Simulation summary

With r2SCAN, we obtain for RuSc₂Si₂ [C2/m, No. 12] a S_vib(50 K) of 5.5 J/(mol K), a S_vib(100 K) of 29.5 J/(mol K), a S_vib(200 K) of 83.0 J/(mol K), a S_vib(298 K) of 124.5 J/(mol K), a S_vib(600 K) of 206.5 J/(mol K) and a S_vib(1000 K) of 268.5 J/(mol K). Calculations on GaHg₂AgS₄ [I4̄2m, No. 121] with r2SCAN yield a S_vib(50 K) of 75.2 J/(mol K), a S_vib(100 K) of 143.2 J/(mol K), a S_vib(200 K) of 246.4 J/(mol K), a S_vib(298 K) of 317.6 J/(mol K), a S_vib(600 K) of 452.0 J/(mol K) and a S_vib(1000 K) of 552.8 J/(mol K). Calculations on potassium hexachloroniobate(IV) (K2NbCl6) [P4/mnc, No. 128] with r2SCAN+rVV10 yield a S_vib(50 K) of 62.1 J/(mol K), a S_vib(100 K) of 148.5 J/(mol K), a S_vib(200 K) of 272.7 J/(mol K), a S_vib(298 K) of 355.5 J/(mol K), a S_vib(600 K) of 507.6 J/(mol K) and a S_vib(1000 K) of 621.0 J/(mol K). With r2SCAN, we obtain for AlZr₅Sb₃ [P6₃/mcm, No. 193] a S_vib(50 K) of 25.2 J/(mol K), a S_vib(100 K) of 96.3 J/(mol K), a S_vib(200 K) of 216.9 J/(mol K), a S_vib(298 K) of 298.8 J/(mol K), a S_vib(600 K) of 450.0 J/(mol K) and a S_vib(1000 K) of 563.4 J/(mol K). With r2SCAN+rVV10, we obtain for PdSe₂Br₆ [P1̄, No. 2] a S_vib(50 K) of 92.7 J/(mol K), a S_vib(100 K) of 192.6 J/(mol K), a S_vib(200 K) of 324.9 J/(mol K), a S_vib(298 K) of 409.5 J/(mol K), a S_vib(600 K) of 563.4 J/(mol K) and a S_vib(1000 K) of 676.8 J/(mol K). With r2SCAN+rVV10, we obtain for C₂H₅N₃OS [P2₁/c, No. 14] a S_vib(50 K) of 18 J/(mol K), a S_vib(100 K) of 50 J/(mol K), a S_vib(200 K) of 104 J/(mol K), a S_vib(298 K) of 149 J/(mol K), a S_vib(600 K) of 260 J/(mol K) and a S_vib(1000 K) of 370 J/(mol K). Calculations on KMnCl₃·2H₂O [P1̄, No. 2] with r2SCAN+U yield a S_vib(50 K) of 34 J/(mol K), a S_vib(100 K) of 98 J/(mol K), a S_vib(200 K) of 198 J/(mol K), a S_vib(298 K) of 271 J/(mol K), a S_vib(600 K) of 416 J/(mol K) and a S_vib(1000 K) of 532 J/(mol K). Calculations on tetraindium triselenide (In4Se3) [Pnnm, No. 58] with r2SCAN+rVV10 yield a S_vib(50 K) of 65.1 J/(mol K), a S_vib(100 K) of 145.6 J/(mol K), a S_vib(200 K) of 252.0 J/(mol K), a S_vib(298 K) of 318.5 J/(mol K), a S_vib(600 K) of 438.9 J/(mol K) and a S_vib(1000 K) of 527.8 J/(mol K). With r2SCAN, we obtain for Pd3Te2 [Cmcm] a S_vib(50 K) of 39.0 J/(mol K), a S_vib(100 K) of 98.5 J/(mol K), a S_vib(200 K) of 176.0 J/(mol K), a S_vib(298 K) of 224.0 J/(mol K), a S_vib(600 K) of 310.0 J/(mol K) and a S_vib(1000 K) of 373.5 J/(mol K). Calculations on SrS₄O₁₃ [C2/c, No. 15] with r2SCAN yield a S_vib(50 K) of 40 J/(mol K), a S_vib(100 K) of 113 J/(mol K), a S_vib(200 K) of 239 J/(mol K), a S_vib(298 K) of 342 J/(mol K), a S_vib(600 K) of 576 J/(mol K) and a S_vib(1000 K) of 781 J/(mol K). With r2SCAN, we obtain for Pd₅Fe [P6̄2m, No. 189] a S_vib(50 K) of 21.0 J/(mol K), a S_vib(100 K) of 74.4 J/(mol K), a S_vib(200 K) of 159.6 J/(mol K), a S_vib(298 K) of 215.4 J/(mol K), a S_vib(600 K) of 318.0 J/(mol K) and a S_vib(1000 K) of 393.6 J/(mol K). Experimentally, Ga2Te3 (F-43m) has a standard entropy of 222.7 J/(mol K) (298 K). Calculations on digallium tritelluride (Ga2Te3) [Imm2, No. 44] with r2SCAN+rVV10 yield a S_vib(50 K) of 40.5 J/(mol K), a S_vib(100 K) of 93.0 J/(mol K), a S_vib(200 K) of 166.0 J/(mol K), a S_vib(298 K) of 212.5 J/(mol K), a S_vib(600 K) of 298.0 J/(mol K) and a S_vib(1000 K) of 361.5 J/(mol K).